| Formula | Symmetry | System | Method | Remark | Offset of the empty surface band minimum below the bulk CBM [eV] | Mean of the two principal surface stresses (tension positive) [N/m] |
|---|---|---|---|---|---|---|
| SnP₂O₆(1 1 0) slab | P2₁/c | top layer O, then O, P, 3 O, PO, SnO, PO and P | r2SCAN+rVV10 | - | 0.61 | 0.3 |
| CaAl2O4 | P21/m | (010) surface, ending in CaAl2O4 over CaAl2O4 | r2SCAN | - | 1.00 | 2.6 |
| Ni₂La₃O₇-2222(1 0 0) slab | Cmcm | top layer O, then La | r2SCAN | - | 0.25 | 2.4 |
| NiDy₂BaO₅(0 1 0) slab | Immm | top layer 2 O, then BaDy₂NiO | r2SCAN+U | 4f levels left out | 0.23 | 2.0 |
| Mg₂BO₃F(1 1 1) slab | Pnma | top layer Mg, then OF | r2SCAN | - | 1.01 | -0.2 |
| CuTi2O2(PO4)2 | P21/c | (10-2) surface, ending in O over Ti | r2SCAN | - | 0.25 | 3.2 |
| PdP₂(1 1 0) slab | C2/c | top layer a half layer of Pd, then P | r2SCAN | - | 0.18 | 2.2 |
| Sr₂CuO₅C(0 0 1) slab | I4/m | top layer a half layer of O, then a half layer of O₄C₄, a half layer of O and Sr | r2SCAN | - | 0.21 | -1.3 |
| ordered In₀.₅Al₀.₅P(1 1 0) slab | I4̄2d | top layer P, then InAl | r2SCAN | - | 0.32 | 0.5 |
| CaLi₂GeO₄(1 0 1) slab | I4̄2m | top layer a half layer of Ca, then O | r2SCAN | - | 0.84 | -0.5 |